Simulation summary

| formula | space group | theory | result |
|---|---|---|---|
| rhombohedral Ga2Al5P4As3 | #160 | PBEsol | unit-cell volume (hexagonal axes, 42 atoms) 897.8 Å³ |
| monoclinic SrCaBi4O8 | #8 | r2SCAN+D3(BJ) | unit-cell volume 486.1 Å³; number of formula units Z 2 |
| 3R-CuAlO2 | - | PBE | unit-cell volume (hexagonal axes) 123.4 Å³; number of atoms in the cell 12 |
| Cd4SSeTe2 | R3m | PBEsol | unit-cell volume (hexagonal axes, 24 atoms) 723.1 Å³ |